Q: What does r2SCAN+rVV10 with HSE06 band edges give for Fm-3m LiCl(100) on F-43m TbNiSb(110) (remark: 4f levels left out)?
A: The valence offset (film less substrate) is -4.82 eV and the conduction offset (film less substrate) is 2.62 eV.